With r2SCAN+rVV10, we obtain for C₁₀H₁₀Cl₂HgN₆O₂ (P1̄) (under 3 GPa) a hole eff. mass (directional harmonic avg.) of 1.399 m₀.
With G₀W₀@r2SCAN, we obtain for CsNdTe₂ (P6₃/mmc) (remark: 4f levels left out) a computed electronic energy gap Eg in the G0W0 approximation of 2.63 eV.
Calculations on AlMg₂Sc (P4/mmm) with rVV10 (remark: without LO-TO splitting) yield a highest optical phonon frequency at Γ of 290 1/cm.
With HSE, we obtain for L21 AlPd₂Zr (biaxial ε∥ = +1%, (001) plane) a lowest Γ-point phonon frequency excluding acoustic modes (imaginary reported as negative) of 42.06 1/cm.